Computed values

HSE06+SOC gives In0.1875Al0.8125As0.875Sb0.125/In0.5Al0.3125Ga0.1875As on InP(001) a conduction band discontinuity ΔE_c (positive if higher in In0.5Al0.3125Ga0.1875As) of -0.512 eV, a valence band discontinuity ΔE_v (positive if higher in In0.1875Al0.8125As0.875Sb0.125) of -0.052 eV, a calculated bandgap of In0.1875Al0.8125As0.875Sb0.125 of 1.677 eV and a calculated bandgap of In0.5Al0.3125Ga0.1875As of 1.114 eV.
r2SCAN+U gives the Sr 3d5/2 XPS peak of cubic SrVO3 (Pm-3m) a Fermi-level-referenced binding energy (BE) of 133.04 eV.
r2SCAN predicts that triclinic C12H14N2O (P-1) has a r2SCAN E_g w/o SOC of 1.47 eV.
r2SCAN predicts that orthorhombic ZrPdAs(011) surface (Pmmn) has a WF of 4.36 eV.
r2SCAN+rVV10 gives monoclinic K3Sr2USe6 (C2/m) an energy above the hull (EAH) of 0.0 meV atom⁻¹, a cohesive energy of the solid of 4.23 eV/atom, a density of 4.49 g/cm^3 and a ΔE_f with SOC of -1.832 eV/atom.
MACE-MPA-0 (machine-learned potential) gives Cs2HOCl (P21/m) an enthalpy of formation of -1.68 eV/atom.
r2SCAN+rVV10 predicts that monoclinic Sc4NIBr4 (C2/m) has a total DOS at the Fermi energy calculated with SOC of 0.10 per eV per atom.
r2SCAN gives FeIr4Ga3 (P4/mmm) an absorption cross section per unit volume of a small sphere in water from 400 to 700 nm of 11 μm²/μm³ and an absorption cross section per unit volume of a small sphere in water from 700 to 1350 nm of 4.9 μm²/μm³.
r2SCAN predicts that tetragonal HfIn2(001) surface (I41/amd) (6.7 Å film) has a WF of 4.05 eV.
r2SCAN predicts that monoclinic Y6AuSe2S3 (C2/m) (remark: metallic, and in good metals electrons carry most of the heat) has a B/G of 1.73, a longitudinal wave velocity of 4.92 km/s, a transverse speed of sound of 2.81 km/s, an average acoustic velocity of 3.13 km/s, a Θ_D of 328 K and a minimum lattice thermal conductivity of 0.73 W/m-K.
r2SCAN gives cubic Cr4SnSe8 (F-43m) (remark: without LO-TO splitting) a top zone-centre optical mode of 289 1/cm.
r2SCAN predicts that rhombohedral YNiAl4Ge2 (R-3m) has a n(Ge 4s) per atom summed over filled states of 1.3, an occupied Ge 4s band center relative to the Fermi level of -8.88 eV, a n(Ge 4p) per atom summed over filled states of 3.2 and an occupied Ge 4p band center relative to the Fermi level of -2.85 eV.
r2SCAN gives neutral V(S) in cubic ZnMn2S4 (Fd-3m) (S-rich) a defect formation energy without geometry optimisation of 2.33 eV and a change in total magnetic moment of 2 μ_B.
HSE06 gives Sr2HgBi2 (Cmc21) a calculated electronic band gap E_g with SOC included of 0.00 eV.
r2SCAN+U+rVV10 gives monoclinic MnHCl4 (C2/c) an effective hole mass 2° away from the [10−1] direction of 3.2 m₀ and an effective hole mass 2° away from the [101] direction of 40 m₀.
r2SCAN+rVV10 predicts that trigonal Ac2SnCl2 (P-3m1) has a n(Sn 5p) per atom summed over filled states of 3.2, an occupied Sn 5p band center relative to the valence band maximum of -0.70 eV, a n(Cl 3p) per atom summed over filled states of 5.3 and an occupied Cl 3p band center relative to the valence band maximum of -5.33 eV.
r2SCAN predicts that tetragonal Sc4Zr2Cu8Be12Zn3 (I4/mmm) has a volume per atom of 12.5 Å^3/atom.
r2SCAN+rVV10 with HSE06 band edges gives a hexagonal CdSe(10-10)/tetragonal RbAgO(110) heterostructure a valence band discontinuity ΔE_v (positive if higher in CdSe) of -0.922 eV and a conduction band discontinuity ΔE_c (positive if higher in CdSe) of -2.35 eV.
HSE06 gives Li(i) in a-La18.18Hf18.18O63.64 (remark: this method failed its lab check; a learned potential made the glass; the carrier often lies away from the defect) a CTL standard deviation across sites, (+1/0), relative to E_VBM of 0.26 eV.
r2SCAN+rVV10 gives a cubic TbHg(100)/cubic BaO(100) stack (remark: this method failed a lab check: work of separation) an interface separation energy of 1.05 J/m2.
r2SCAN gives monoclinic Li2PbPuS4 (P2/m) a volume per atom of 21.8 Å^3/atom.
r2SCAN+SOC gives orthorhombic Ti4In(010) surface (Immm) (7.8 Å film) a DOS near E_F (about ±0.2 eV) of 1.680 states/eV per atom.
r2SCAN+rVV10 shifted to the HSE06 gap gives orthorhombic SiCl2 (Pnma) a direct-transition absorption onset at α = 1 × 10⁴ cm⁻¹ of 2.85 eV, a calculated optical absorption onset relative to E_g of 0.08 eV, a direct-transition absorption onset at α = 10 × 10⁴ cm⁻¹ of 2.91 eV, an absorption coefficient at 589 nm from direct transitions of 0.00 per μm and an ideal solar conversion efficiency of a 0.5 micron thick PV cell without phonon-assisted absorption of 6.1 %.
GW (G₀W₀@HSE06) predicts that monoclinic HfZrPtS6 (Cm) has a calculated minimum direct energy gap of 2.192 eV.